When the Hf-Ru-Rh compound Hf₂RuRh in Fm-3m, #225 is calculated with r²SCAN, the volume per atom is 17 Å³/atom.

When barium lead plutonium sulfide (Ba₂PbPuS₅) in Cmc2₁, #36 is calculated with r2SCAN+rVV10, the volume per atom is 28 Å³/atom.

We ran r²SCAN on Cu₃TaTe₂S₂ in Cmm2, #35 (T = 600 K) and found that its lattice thermal conductivity is 2.1 W/(m·K), its phonon thermal conductivity of the isotopically pure crystal is 2.2 W/(m·K), its lattice thermal conductivity κL for 100 nm grains is 1.5 W/(m·K), its lattice thermal diffusivity (D_lat) is 1.2 mm²/s, its volumetric heat capacity at constant volume is 1.73 MJ/(m³ K) and its specific-heat-weighted anharmonic phonon linewidth in percent of frequency is 5.8.

When a pair made of a Ta dopant on a Hf site and a Ga dopant on a Hf site in hafnium zirconium oxide (HfZrO₄) in Pc, #7 (ordered mixed crystal) is calculated with r²SCAN, the (0/+1) thermodynamic transition level above the valence band edge is 0.10 eV, the (-1/0) thermodynamic transition level above the valence band edge is 4.20 eV and the (-2/-1) thermodynamic transition level above the valence band edge is 4.23 eV.

When sodium silver osmium chloride (NaAgOsCl₆) in P-31c, #163 is calculated with r²SCAN, the shortest Os–Cl distance is 2.35 Å, the shortest Na–Cl distance is 2.72 Å and the shortest Ag–Cl distance is 2.76 Å.

When FeCoAl2 in P4/mmm is calculated with PBEsol+DMFT, the largest paramagnetic-state d-shell local moment at long times is 0.442 μ_B, the largest unscreened (instantaneous) d-shell local moment is 1.659 μ_B and the QP mass enhancement is 1.571.

When the Y-Sc-Pd compound Y₅Sc₄Pd₄ in I4/m, #87 is calculated with r²SCAN, the N_4d(EF) of Y in states/(eV·Y atom) is 1.15, the N_3d(EF) of Sc in states/(eV·Sc atom) is 1.14 and the N_4d(EF) of Pd in states/(eV·Pd atom) is 0.11.

We ran r²SCAN on magnesium gallium oxide (MgGa₂O₄) in Pnma, #62 and found that its volume per atom is 9 Å³/atom.

When the Ta-Nb-V-Mn compound Ta₂NbV₃Mn₆ in Cmmm, #65 (biaxial ε∥ = +3%, (010) plane) is calculated with BLYP, the D(E) averaged from about 0.4 eV below to about 0.4 eV above EF is 0.577 states/eV per atom.

We ran WC on the (100) surface of Ba3Pd2Ga2 in Immm (6.5 Å film) and found that its vacuum work function is 1.9 eV.

When a (111)-oriented surface of K₃Ge₁₃Si₄ in Fd-3m, #227 is calculated with r²SCAN, the vacuum work function is 3.7 eV.

When a Cl interstitial defect in glassy Hf₁₆.₆₇Si₁₆.₆₇O₆₆.₆₇ (⟨…⟩ over sites) is calculated with HSE (remark: this method failed its lab check; a learned potential made the glass), the (0/+1) thermodynamic transition level above the valence band edge is 1.88 eV, the (0/+1) thermodynamic transition level below the conduction band edge is 4.06 eV, the (-1/0) thermodynamic transition level above the valence band edge is 1.24 eV, the (-1/0) thermodynamic transition level below the conduction band edge is 4.70 eV, the (-1/+1) thermodynamic transition level above the valence band edge is 1.56 eV and the (-1/+1) thermodynamic transition level below the conduction band edge is 4.38 eV.

When Ba₆RhN₂Br₃ in C2/m, #12 is calculated with r2SCAN+rVV10, the computed Eg (direct) is 1.71 eV.

When Rb₂CdGeTe₄ in I-42m, #121 is calculated with r²SCAN, the ΔHf is -0.7 eV/atom.

When copper iron oxide (CuFe₃O₆) in Ia-3, #206 is calculated with HSE, the ΔHf is -1.4 eV/atom.

We ran GGA-PBEsol on Sr₂Zn₂In₂GaPb₃ in C2, #5 and found that its ΔHf is -0.2 eV/atom.

We ran HSE on a Mo dopant on an Al site in glassy Al₄₀O₆₀ (remark: this method missed its lab check; a learned potential made the glass; only 2 of 6 sites gave a value) and found that its standard deviation of the vertical 0 → -1 trap level above the valence band edge, taken over sites is 0.05 eV.

When holes in PdSe6Br2 in P-1 is calculated with HSE06 + SOC, the Seebeck coefficient at 300 K and a carrier concentration of 1e+18 cm⁻³ is 549 μV K⁻¹, the Seebeck coefficient at 300 K and a carrier concentration of 1e+19 cm⁻³ is 352 μV K⁻¹, the Seebeck coefficient at 300 K and a carrier concentration of 1e+20 cm⁻³ is 169 μV K⁻¹ and the Seebeck coefficient at 300 K and a carrier concentration of 1e+21 cm⁻³ is 56 μV K⁻¹.

We ran r²SCAN on the (01-12) surface of BaSrCu2As2 in P-3m1 and found that its vacuum work function is 2.9 eV.

When chalcopyrite-type LiPN₂ is calculated with GGA-PBEsol, the softest optical mode frequency at q = 0 (negative if unstable) is 315.7 cm^-1, the mean phonon thermal conductivity κph at a temperature of 300 K is 39.81 W/(m·K), the κph(300 K) perpendicular to the c axis is 38.57 W/(m·K) and the direction-averaged lattice contribution to the thermal conductivity at 300 K with every element isotopically pure is 41.51 W/(m·K).

We ran r2SCAN + SOC on holes in LaZr2F11 in Ibam (remark: The holes are so heavy that they may hop rather than move in bands, which the calculation assumes) and found that its Seebeck coefficient at 300 K and a carrier concentration of 1e+18 cm⁻³ is 734 μV K⁻¹, its Seebeck coefficient at 300 K and a carrier concentration of 1e+19 cm⁻³ is 536 μV K⁻¹, its Seebeck coefficient at 300 K and a carrier concentration of 1e+20 cm⁻³ is 339 μV K⁻¹ and its Seebeck coefficient at 300 K and a carrier concentration of 1e+21 cm⁻³ is 150 μV K⁻¹.

We ran r²SCAN on the (100) surface of MnP-type WP in Pnma (ending in P over W) and found that its vacuum work function is 5.0 eV.

When zirconium tantalum carbide (Zr₂TaC₂) in C2/c, #15 is calculated with r²SCAN, the single-crystal elastic constant C44 is 122 GPa, the single-crystal elastic constant C55 is 174 GPa, the single-crystal elastic constant C66 is 104 GPa, the single-crystal elastic constant C15 is -29.5 GPa, the single-crystal elastic constant C25 is 6.6 GPa and the single-crystal elastic constant C35 is -4.6 GPa.

We ran r2SCAN+rVV10 on α-Ti₃SiC₂ (0001)/cubic Cu₃VS₄ (110) (remark: this method failed a lab check: work of separation) and found that its work of separation is 3.10 J/m2.

When Y₃GeSe₂ in Immm, #71 is calculated with r²SCAN, the density of states at the Fermi level is 0.27 per eV per atom.

When CaRuAs2 in P4/nmm is calculated with r²SCAN, the width of the photon-energy range with hyperbolic dispersion is 1.06 eV and the mean interband ε″ (800–2500 nm) is 12.

We ran r2SCAN + SOC on p-type conduction in TlInS₂-III (remark: The undoped crystal's own electrons and holes change the coefficient by 10 μV/K or more up to 10¹⁸ per cm³ at 600 K and up to 10¹⁹ at 900 K, and the second set's often at heavier doping and lower temperature too. Those values hang on the gap, and on giving electrons and holes the same relaxation time. r2SCAN usually makes a gap too narrow. HSE06 gives these bands a gap of 0.82 eV) and found that its peak τ-scaled power factor σS²/τ at 300 K is 7.4 ×10¹⁰ W/(m K² s) and its peak τ-scaled power factor σS²/τ at 600 K is 16 ×10¹⁰ W/(m K² s).

When holes in SiN2 in Pa-3 is calculated with r2SCAN + SOC, the peak τ-scaled power factor σS²/τ at 300 K is 36 ×10¹⁰ W/(m K² s), the peak τ-scaled power factor σS²/τ at 600 K is 78 ×10¹⁰ W/(m K² s) and the peak τ-scaled power factor σS²/τ at 900 K is 120 ×10¹⁰ W/(m K² s).

We ran r2SCAN+rVV10 on Pmmn Cu3Ge(001) on R-3m KNdS2(0001) (remark: this method failed a lab check: work of separation) and found that its work of separation is 0.33 J/m2.

When the Y-Zn-In compound Y₂ZnIn in P4/mmm, #123 is calculated with r²SCAN, the Y 4d electron count per atom (filled states) is 2.3, the Y 4d-band center vs. EF (occupied states) is -1.79 eV, the Zn 3d electron count per atom (filled states) is 9.9, the Zn 3d-band center vs. EF (occupied states) is -7.22 eV, the In 5s electron count per atom (filled states) is 1.2 and the In 5s-band center vs. EF (occupied states) is -5.77 eV.

When Ba2Cu5F14 in C2/c is calculated with r²SCAN, the E above hull is 0.0 meV atom⁻¹, the E_coh is 4.23 eV/atom and the calculated density is 5.14 g cm⁻³.

When Rb3Tl3CoF8 in R-3m is calculated with r2SCAN+U, the net magnetic moment μ is 0.2 μ_B/atom.